According to HISS, Mo2SSeTe2 (space group R3m) has a theoretical smallest direct gap of 1.173 eV.
According to RS-DDH, BeCd₃S₂Se₂ (space group R3m) has a theoretical smallest direct gap of 2.009 eV.
According to AM05, ordered PbTe₀.₅S₀.₅ (space group P4/mmm) (remark: doubtful: the gap is so narrow that the bands may be crossed or inverted) has a theoretical smallest direct gap of 0.082 eV.
According to DFT-PBEsol, KTl₂TaO₄ (space group Cm) (-0.5% biaxial strain parallel to (001)) has a theoretical smallest direct gap of 3.111 eV.
According to RS-DDH+SOC, SnB₂O₃H₂ (space group P31m) (in the SnB₂O₃F₂ lattice) has a theoretical smallest direct gap of 5.799 eV.
At the r2SCAN+SOC level, In8P7Sb (space group P-4m2) shows a theoretical smallest direct gap of 0.605 eV.
At the r2SCANh level, ordered Sc₀.₅In₀.₅N (space group P3m1) (under uniaxial strain of -4.5% in the [1-100] direction) shows a theoretical smallest direct gap of 2.253 eV.
According to hybrid DFT (HSE06), Ba6SnS8 (space group Fm-3m) has a theoretical smallest direct gap of 1.955 eV.
According to hybrid DFT (HSE06), SnSe₂O₆ (space group P2₁/c) (+2.4% equibiaxial strain in (100), other strain components zero) has a theoretical smallest direct gap of 4.953 eV, an energy relative to the unstrained cell of 5.347 meV/atom and a mean in-plane stress, positive in tension of 2.258 GPa.
At the hybrid DFT (HSE06) level, Mg4Zn3CdTe8 (space group C2) shows a theoretical smallest direct gap of 2.580 eV.
According to DD-r2SCANH, InAsO4 (space group I-4) (on the lattice of InPO4) has a theoretical smallest direct gap of 7.200 eV.
At the DFT (r2SCAN) level, α-NaFeO2-type SrHfN₂ (space group R-3m) shows a theoretical smallest direct gap of 1.233 eV.
At the HSE12 level, CsY₂TlTe₄ (space group P-6m2) (+2.4% biaxial strain parallel to (0001)) shows a theoretical smallest direct gap of 2.860 eV.
According to r2SCAN+D3(BJ)-ATM, SrBiBO₄ (space group C2/m) has a theoretical smallest direct gap of 3.773 eV.
At the SCAN+rVV10 level, CuAu-ordered Ga₀.₅Al₀.₅As (space group P-4m2) (at p = 2 GPa) shows a theoretical smallest direct gap of 1.529 eV.
At the hybrid DFT (HSE06) level, Ag3SO4F (space group P-43m) (on the lattice of Ag3SeO4F) shows a theoretical smallest direct gap of 3.750 eV.